DFT-PBEsol predicts that rhombohedral FePt (R3̄m, no. 166) has a conventional cell volume (hexagonal axes, 6 atoms) of 81.09 Å³.
DFT-r2SCAN gives triclinic AgBaI₅Br (P1, no. 1) a conventional cell volume (Z = 1) of 366.6 Å³.
AM05 gives trigonal NiPtPdTe₆ (P312, no. 149) a conventional cell volume of 214.6 Å³, a number of formula units Z of 1 and a volume per atom of 23.85 Å³.
r2SCAN+SOC predicts that orthorhombic WTiB₂ (Pmc2₁, no. 26) has a conventional cell volume of 82.01 Å³ and a number of formula units Z of 2.
DFT-PBE predicts that hexagonal Al₃Cu₃Ir₂ (P6̄m2, no. 187) has a conventional cell volume (Z = 1) of 118.2 Å³.
DFT-r2SCAN predicts that orthorhombic BaYO₄B (Pnma, no. 62) has a conventional cell volume (28 atoms) of 411.0 Å³.
DFT-r2SCAN predicts that Y4Os3Ga5 (Amm2) has a conventional cell volume (Z = 2) of 438.5 Å³.
DFT-r2SCAN gives hexagonal Mo₃N₂ (P6₃/mmc, no. 194) a conventional cell volume (Z = 2) of 112.7 Å³.
EAM (force field) gives monoclinic Cu₁₀NiCo₃ (C2, no. 5) a conventional cell volume (28 atoms) of 325.0 Å³.
DFT-r2SCAN gives orthorhombic La₃SrO₄Se₃ (Amm2, no. 38) a conventional cell volume of 476.1 Å³, a number of formula units Z of 2 and a volume per atom of 21.64 Å³.
SevenNet-l3i5+D3(BJ) (machine-learned potential) gives GaAl5N6 (R3) a conventional cell volume (hexagonal axes, Z = 3) of 380.8 Å³.
DFT-HSE06 gives hexagonal SnCu (P6/mmm, no. 191) a conventional cell volume (Z = 3) of 117.0 Å³ and a volume per atom of 19.49 Å³.
DFT-r2SCAN predicts that ScVCrSn (F-43m) has a conventional cell volume of 290.1 Å³ and a number of formula units Z of 4.
DFT-r2SCAN predicts that orthorhombic CuNiCoGe₂ (Pmma, no. 51) has a conventional cell volume of 127.2 Å³, a number of atoms in the cell of 10 and a volume per atom of 12.72 Å³.
DFT-r2SCAN predicts that Sr2SeH2 (C2/m) has a conventional cell volume of 203.0 Å³ and a number of atoms in the cell of 10.
DFT-r2SCAN predicts that Rb2Y4Cu4S9 (C2/m) has a conventional cell volume (38 atoms) of 825.4 Å³.
DFT-r2SCAN gives Ti2Co (I4/mcm) a conventional cell volume (12 atoms) of 176.6 Å³.
vdW-DF predicts that Cs2PoI6 (I4/m) has a conventional cell volume (18 atoms) of 942.7 Å³ and a volume per atom of 52.37 Å³.
DFT-PBEsol predicts that LiCaScF6 (P3) has a conventional cell volume of 94.29 Å³ and a number of formula units Z of 1.
PET-OMAD-S (machine-learned potential) gives VMo2AlN4 (P3m1) a conventional cell volume of 89.22 Å³, a number of atoms in the cell of 8 and a volume per atom of 11.15 Å³.
MACE-MPA-0 (machine-learned potential) predicts that tetragonal SnZn₄Te₅ (I4/mmm, no. 139) has a conventional cell volume (20 atoms) of 518.0 Å³.
r2SCAN-L predicts that hexagonal Ga₃PdNi₂Mg₃ (P6̄, no. 174) has a conventional cell volume (Z = 1) of 135.2 Å³.
DFT-r2SCAN gives orthorhombic La₃Si₄ (Immm, no. 71) a conventional cell volume (Z = 2) of 335.9 Å³.
DFT-r2SCAN predicts that Ba2GaAl (Cmcm) has a conventional cell volume of 503.5 Å³ and a number of formula units Z of 4.